Simulation summary

crystal	space group	theory	nearest neighbours (Zr–O) [Å]	nearest neighbours (K–O) [Å]
orthorhombic Zr$_2$K$_2$O$_5$	No. 52	r²SCAN	2.03	2.56